crystal, space group, case, functional, remark, result
Ca₂AlVO₅, "Cm, no. 8", -, r2SCAN+U, -, highest phonon frequency ω_max 896 cm-1; highest LO phonon frequency at Γ 889 cm-1; DOS-weighted average phonon frequency ωav 373 cm-1; first-moment Debye temperature 716 K; widest phononic band gap 0 cm-1; zero-point energy (ZPE) 69.4 meV atom⁻¹
Ga₂AlN₂P, "Imm2, no. 44", biaxially strained by +1% in the (100) plane, MACE-MPA-0 (machine-learned potential), -, average volume per atom 14.2 Å³ per atom
Ba₃Fe₂PtO₉, "P6₃mc, no. 186", -, r2SCAN+U, -, bulk elastic modulus 127 GPa
LaY₄P₅, "Immm, no. 71", -, optB88-vdW, -, D(E) averaged from about 0.2 eV below to about 0.2 eV above EF 0.102 states/eV per atom
CdZn₂Se₃, "P31m, no. 157", "(101̄0) surface plane, 12.2 Å thick film", HSE12s+SOC, -, surface ionisation energy 6.25 eV
Sb2Te5, C2/m, -, HSE06 hybrid DFT, -, optical dielectric constant 15.1; refractive index 3.88; double refraction 1.635; below-bandgap Fresnel reflectance 0.349; electronic dipole polarizability 54.0 Å³ per formula unit
Ce₂(CN₂)N₂, "P3̄m1, no. 164", at a temperature of 300 K, r2SCAN meta-GGA, -, cubic anharmonic force as a percentage of the harmonic force at classical thermal displacements 15; wave-like tunneling share of κL in percent 2
BaPdH₆, "R3̄m, no. 166", -, PET-MAD-S 1.6 (machine-learned potential), -, E_f -0.30 eV/atom
Hf₃TiNbN₅, "R3m, no. 160", "neutral Hf antisite on the Nb site, 40 atoms per supercell, pure elements as reference", DFT (PBEsol), doubtful, formation energy E_f -1.47 eV
vanadium(IV) sulfide, -, 2D sheet, DFT (PBEsol), -, work function 5.51 eV
La₂Rh₃Si₅, "Ibam, no. 72", -, r2SCAN meta-GGA, without LO-TO splitting, highest Γ-point phonon frequency 369 cm-1
Cu₁₀Te₄S₁₃, "Cm, no. 8", "Cl at the S position, 4b site (0.37, 0.37, 0.52), under growth conditions most favorable to the defect", r2SCAN with HSE06 band edges, further charges may be stable, E_form (EF at midgap) 0.79 eV